DFT results

- CsErCdTe3 (Cmcm), N on Te's site, site 8f at 0 0.38 0.54, in the growth that favours it most: r2SCAN+rVV10 with HSE06 band edges (remark: further charges may be stable) defect formation energy with E_F halfway between the VBM and CBM 1.85 eV
- triclinic Sr₂B₅O₉(OH)·H₂O (P1, triclinic), Li at the Sr position, Wyckoff position 1a at (0.0, 0.81, 0.48), chemical potentials most favourable to the defect: r2SCAN with HSE06 band edges (remark: further charges may be stable) defect formation energy with E_F halfway between the VBM and CBM 0.20 eV
- skutterudite Co2Ge3S3 (R-3), Ge vacancy, site 18f at 0.01 0.84 0.34, in the growth that favours it most: r2SCAN with HSE06 band edges (remark: further charges may be stable) defect formation energy with E_F halfway between the VBM and CBM 1.17 eV
- triclinic K₃Ge(OH)S₃·H₂O (P1̄, triclinic), N at the O position, 2i site at (0.46, 0.51, 0.21), in equilibrium with the host's decomposition products: r2SCAN with HSE06 band edges defect formation energy with E_F halfway between the VBM and CBM 2.27 eV